Calculated properties

With r2SCAN+U, we obtain for Bi2AlCrO6 (R3) an average spin moment ms per Cr site including the moments it induces of 3 μ_B.
Calculations on La3Si2 (P4/mbm) with PET-OMATPES (a learned potential that was trained on r2SCAN), at its own relaxed structure and not DFT's yield an enthalpy of formation of -0.71 eV atom⁻¹.